Simulation summary

cubic HfRuRhIn (P-43m, cubic) by MACE-MPA-0 (machine-learned potential) => formation enthalpy -0.66 eV per atom
Mg6GaGe2 (P-62m) by r²SCAN, from the optical spectrum => plasma frequency of the conduction electrons 4.26 eV